| compound | space group | case | theory | remark | result |
|---|---|---|---|---|---|
| SrPd3Al2 | P6/mmm | - | r2SCAN meta-GGA | - | color coordinate L* 87; redness (a*) -1; yellowness (b*) 12; C* 12 |
| LuMoO4Cl | P-1 | T = 600 K | r2SCAN meta-GGA | - | phonon thermal conductivity (κ_ph) 1.5 W/mK; lattice thermal conductivity without isotope scattering 1.5 W/mK; phonon thermal conductivity κ_ph in grains of size 100 nm 1.4 W/mK; lattice heat diffusivity 0.67 mm²/s; C_V/V 2.29 MJ/(m³ K); heat-capacity-weighted mean anharmonic linewidth relative to frequency (%) 6.2 |
| V4P3 | Cmcm | - | r2SCAN meta-GGA | - | elastic constant C11 267 GPa; elastic constant C12 110 GPa; elastic constant C13 89.4 GPa; elastic constant C22 348 GPa; elastic constant C23 111 GPa; elastic constant C33 253 GPa |
| non-crystalline indium zinc aluminum oxide (Zn/(In+Zn+Al) = 0.29, Al/(In+Zn+Al) = 0.14) | - | - | r²SCAN+rVV10 | a learned potential made the glass | clamped-ion relative permittivity 4.23; static relative permittivity 16.0 |
| MoNiSi2 | P4/nmm | - | PET-OMat-S (machine-learned potential) | - | lowest ω_opt(Γ) (< 0 if imaginary) 135.5 cm-1 |
| BiSiTe3 | P-31m | F_Te, in the growth regime where the defect forms most readily | r²SCAN+rVV10 with HSE06 band edges | further charges may be stable | formation energy for E_F in the middle of the band gap 1.34 eV |
| Sc4Se3S | Cmmm | - | r2SCAN meta-GGA | - | plasma frequency 3.6 eV; RMS Fermi speed 0.44 ×10⁶ m/s; sum of the spin-up and spin-down DOS at the Fermi energy 0.50 per eV per atom; λ_e-ph 0.56; λ_tr 0.71; energy below which phonons contribute 50% of the transport coupling constant λ_tr 14 meV |
| Bi2Te2Se | Immm | - | MACE-MPA-0 (machine-learned potential) | - | lowest ω_opt(Γ) (< 0 if imaginary) -46.18 cm-1 |
| Na4BaBi2 | R-3m | - | r²SCAN+rVV10 | - | energy above the convex hull 13 meV atom⁻¹; atomization energy per atom 2.38 eV per atom; theoretical density 4.71 g/cm^3; E_form (SOC) -0.672 eV per atom |
| germanium monoxide (GeO) | Imm2 | P = 2 GPa | r²SCAN+rVV10 | - | length of lattice vector a 2.947 Å; b lattice parameter 12.15 Å; lattice constant c 3.880 Å; theoretical density 4.236 g/cm^3; mean NN distance 1.932 Å; shortest O–X distance (X in the first shell) 1.932 Å |
| La2ZnNiO6 | R-3 | - | r²SCAN+rVV10 | - | volume 11.4 A^3/atom |
| BaPdAuIn | R3m | - | r2SCAN meta-GGA | - | G 21.3 GPa; Young's modulus (Y) 56.5 GPa; Poisson's ratio σ 0.32; theoretical density 8.57 g/cm^3; bulk modulus under hydrostatic loading 51.1 GPa; Ranganathan–Ostoja-Starzewski anisotropy index 0.54 |
| Ba4GaSb | Pnma | - | r2SCAN meta-GGA | - | Bader partial charge averaged over Ba sites 1.04 e; Bader partial charge averaged over Ga sites -2.22 e; Bader partial charge averaged over Sb sites -1.95 e |
| PrCu4Ag | F-43m | neutral Cu vacancy | r2SCAN meta-GGA | 4f moments left out | total magnetic moment change ΔM upon vacancy formation 0.00 μ_B |
| gadolinium scandate (GdScO3) | R-3 | T = 600 K | r2SCAN meta-GGA | - | a-axis κ_ph within one 100 nm crystallite 2.6 W/mK; κ_L along b in a single 100 nm grain 2.6 W/mK; lattice thermal conductivity along the c axis within a single 100 nm grain 2.3 W/mK |
| RhAsP(100) surface | P21 | film thickness 16.2 Å | r2SCAN meta-GGA | - | surface electron affinity (EA) 5.15 eV |